Computed values

We ran r2SCAN+U on Na2MgNiF6 (space group P21/c) and found that its unit cell volume (Z = 2) is 224.2 Å³.

We ran r2SCAN meta-GGA on AlGaH6 (space group Imma) and found that its unit-cell volume is 382.1 Å³, its number of formula units Z is 4 and its volume per atom is 11.94 Å³.

When LiNiAlGe (space group F-43m) is calculated with r2SCAN meta-GGA, the unit cell volume is 200.6 Å³ and the number of formula units Z is 4.

When MoNbS4 (space group No. 187) is calculated with rev-vdW-DF2, the cell volume is 112.7 Å³ and the number of formula units Z is 1.

We ran PBE+D3(BJ) on Br2Cl2MgPb (space group No. 8) and found that its unit cell volume (Z = 2) is 342.3 Å³.

We ran DFT (PBEsol) on OsO2 (space group P42/mnm) and found that its volume of the conventional unit cell (Z = 2) is 63.83 Å³ and its volume per atom is 10.64 Å³.

When Ir3SiU2 (space group No. 194) is calculated with r2SCAN meta-GGA, the volume of the conventional unit cell (Z = 2) is 204.6 Å³.

We ran r2SCAN+U on F2Mn3O2 (space group No. 109) and found that its volume of the conventional unit cell is 367.9 Å³ and its number of formula units Z is 4.